Simulation summary

Compound & Method & Remark & Volumetric mass density [g/cm^3] & Young's modulus (Y) [GPa] & Average cation coordination & Mean nearest-neighbour bond distance [Å] & E$_{form}$ [eV atom⁻¹] \\
\hline
amorphous (HfO$_2$)$_{0.693}$(Al$_2$O$_3$)$_{0.255}$(Nb$_2$O$_5$)$_{0.052}$ & r²SCAN+rVV10 & a learned potential made the glass & 6.974 & 141.476 & 5.673 & 2.004 & -3.467 \\